AcMnGa3 [Pm-3m]
functional: SCAN
net moment: 0.00 μB/formula unit

Zn3(PO4)2 [P-1]
functional: DFT (r2SCAN)
total spin moment: 0.00 μB/formula unit

SbAsO3 [I41md]
functional: DFT (PBE)
net magnetic moment: 0.00 μB per formula unit

LaMnTiSi2 [I-4m2]
functional: DFT (r2SCAN)
remark: doubtful; another spin order may be lower
total spin moment: 2.22 μB/formula unit

BaSi5 [Imma]
functional: r2SCAN+rVV10
magnetic moment per formula unit: 0.00 μB

SiSF8 [P1]
functional: r2SCAN+rVV10
magnetic moment: 0.00 μB per formula unit

Ti2CrN3 [C2/m]
functional: DFT (PBE)
remark: other calculations of this phase find no net moment
magnetic moment: 1.44 μB/formula unit

RhAu [I41/amd]
functional: DFT (r2SCAN)
remark: another spin order may be lower
magnetic moment: 1.10 μB/formula unit

SrMg2As2 [P-3m1]
functional: r2SCAN+rVV10
total spin moment: 0.00 μB/formula unit

Ba2OsBiO6 [R-3]
functional: DFT (r2SCAN)
remark: other calculations of this phase find no net moment
net moment: 3.0 μB/formula unit

Fe2Co3Ge [P-3m1]
functional: vdW-DF-cx
magnetic moment per formula unit: 9.89 μB

La2In3Bi3 [Pmmm]
functional: r2SCAN+rVV10
magnetic moment: 0.00 μB per formula unit

PrPdSn [Pnma]
functional: DFT (r2SCAN)
remark: 4f moments left out
magnetic moment: 0.00 μB/formula unit

Fe3Co [P2/m]
functional: rev-vdW-DF2
net moment: 9.15 μB/formula unit

RbCu3S2 [P-3m1]
functional: r2SCAN+rVV10
total magnetic moment: 0.00 μB per formula unit

Sr2CrWO8 [I-4]
functional: DFT (r2SCAN)
magnetic moment per formula unit: 0.00 μB

Na3VO4 [R3c]
functional: DFT (r2SCAN)
magnetic moment per formula unit: 0.00 μB

UCoSb2 [P4/nmm]
functional: MS0
remark: not the ground state
total spin moment: 2.52 μB/formula unit

Zr2Ir7Ge [I4/mmm]
functional: DFT (PBE)
magnetic moment: 0.00 μB/formula unit

V7O15 [P1]
functional: r2SCAN+U
remark: the magnetic order is undecided
magnetic moment: 0.00 μB/formula unit

GeReO4 [C2/m]
functional: DFT (r2SCAN)
total spin moment: 0.00 μB/formula unit

BaScSn [P4/nmm]
functional: DFT (r2SCAN)
magnetic moment: 0.00 μB/formula unit

Y2HgMn4Te4O24 [P21/m]
functional: r2SCAN+U
net magnetisation: 0.00 μB per formula unit

Cu2MnO2F [P-1]
functional: DFT (r2SCAN)
remark: another spin order may be lower
total spin moment: 4.00 μB per formula unit

RbGa3O5 [R-3c]
functional: DFT (r2SCAN)
magnetic moment per formula unit: 0.00 μB

Ag3ReF7 [Cm]
functional: DFT (r2SCAN)
remark: another spin order may be lower
total magnetic moment: 3.00 μB/formula unit

PbB2O2F4 [P1]
functional: DFT (r2SCAN)
net moment per formula unit: 0.00 μB

Cu6Al5 [Cm]
functional: DFT (r2SCAN)
total magnetic moment per formula unit: 0.00 μB

NiFe2O4 [C2/m]
functional: r2SCANh
magnetic moment: 2.00 μB/formula unit

Ge2ICl7 [Pm]
functional: rev-vdW-DF2
magnetic moment: 0.00 μB/formula unit

YbV4O8 [P21/c]
functional: r2SCAN+U
magnetic moment: 6.00 μB per formula unit

Ba2Nb7O10 [I4/mmm]
functional: DFT (r2SCAN)
magnetic moment per formula unit: 0.00 μB